DFT results

compound, theory, tuned share of exact exchange at short range [%], spread of the Wannier function that it's tuned on [Å²]
wurtzite-kesterite CZSiS, an optimally tuned hybrid (PBE-based), 25.4, 4.34